First-principles data

formula, symmetry, functional, result
CdZn4S2Te3, Cm, PET-OMAD-S+D3(BJ) (machine-learned potential), unit-cell volume (20 atoms) 487.6 Å³; volume per atom 24.38 Å³
ordered Sn0.1Ge0.1Si0.8, #160, GGA-PBEsol, "cell volume V (hexagonal axes, 30 atoms) 648.3 Å³"
Sr2Ca4Te3Se3, #12, MACE-MPA-0 (machine-learned potential), unit cell volume 751.3 Å³; number of atoms in the cell 24
CaBe2As2, #164, GGA-PBEsol, unit cell volume (5 atoms) 86.83 Å³; volume per atom 17.37 Å³
LuTaO4, #13, SevenNet-0 (machine-learned potential), unit cell volume (Z = 2) 151.5 Å³
ordered MnS0.5Se0.5, #156, MACE-MPA-0 (machine-learned potential), unit cell volume (8 atoms) 199.8 Å³; volume per atom 24.98 Å³
Ca4N4SeS, #5, HISS, cell volume (20 atoms) 375.1 Å³
Ge2Si, #141, GGA-PBEsol, volume of the unit cell 260.8 Å³; number of atoms in the cell 12; volume per atom 21.73 Å³
CdAl2HfO6, #187, DFT-LDA, conventional cell volume 118.1 Å³; number of atoms in the cell 10
CsTl4F5, #82, HSE, unit cell volume 499.8 Å³; number of formula units Z 2
NdNiSb, #186, r²SCAN, cell volume 135.8 Å³; number of formula units Z 2
HfCoGa5, #123, PET-OMat-S (machine-learned potential), volume of the conventional unit cell 113.4 Å³; number of atoms in the cell 7
SnGe3, R3m, GGA-PBE, "unit cell volume (hexagonal axes, 12 atoms) 323.6 Å³"
Ag2Ga8Al, #12, r²SCAN, unit-cell volume 418.0 Å³; number of atoms in the cell 22
Ca3V2O8, #12, r²SCAN, volume of the unit cell (Z = 2) 336.4 Å³
Ti2MoMn, #10, GGA-PBEsol, volume of the conventional unit cell 56.26 Å³; number of formula units Z 1